First-principles data

MgAg2GeTe4 (I-42m, tetragonal) was studied in r2SCAN and r2SCAN+rVV10, where its highest polar longitudinal optical phonon frequency equals 260 cm^-1. CoSb2O6 (P42/mnm) was studied in r2SCAN+U and HSE06, where its highest polar longitudinal optical phonon frequency equals 789 cm^-1. Within r2SCAN and HSE06, Sr7Ir4O19 (P-1) is found to have a highest polar longitudinal optical phonon frequency of 796 cm^-1. C6H5O3PSn (Cc) was studied in r2SCAN and r2SCAN+rVV10, where its highest polar longitudinal optical phonon frequency equals 3185 cm^-1. Within r2SCAN, TiCaF6 (R-3, rhombohedral) is found to have a highest polar longitudinal optical phonon frequency of 703 cm^-1. Within r2SCAN and HSE06, GdY3O6 (C2) is found to have a highest polar longitudinal optical phonon frequency of 624 cm^-1. C10H8O6Zn (C2/c, monoclinic) was studied in r2SCAN and r2SCAN+rVV10, where its highest polar longitudinal optical phonon frequency equals 3208 cm^-1. Within r2SCAN, BaSbO2Cl (Cmcm, orthorhombic) is found to have a highest polar longitudinal optical phonon frequency of 621 cm^-1. Within r2SCAN+U and HSE06, VCrF5 (C2/c, monoclinic) is found to have a highest polar longitudinal optical phonon frequency of 734 cm^-1. Within r2SCAN, Ga6La4O15 (Ima2, orthorhombic) is found to have a highest polar longitudinal optical phonon frequency of 761 cm^-1.